| formula | symmetry | functional | result |
|---|---|---|---|
| Hf2Co3Al | P63/mmc | DFT (r2SCAN) | mean Bader charge (Hf) 1.38 e; mean Bader charge (Co) -1.42 e; mean Bader charge (Al) 1.48 e |
| BaCuSnSb | Cmcm, orthorhombic | r2SCAN+rVV10 | shear modulus 27.8 GPa; Young's modulus 71.3 GPa; Poisson ratio 0.28; density 6.79 g/cm³; hydrostatic bulk modulus 54.2 GPa; universal anisotropy index 0.23 |
| Rb<sub>4</sub>NaI<sub>5</sub> | R-3m, rhombohedral | r2SCAN+rVV10 | energy above hull 13 meV/atom; cohesive energy 2.82 eV/atom; density 3.67 g/cm³; formation energy with spin-orbit coupling -1.636 eV/atom |
| yttrium molybdate | C2/c, monoclinic | DFT (r2SCAN) | nearest neighbours (Mo–O) 1.74 Å; nearest neighbours (Y–O) 2.32 Å |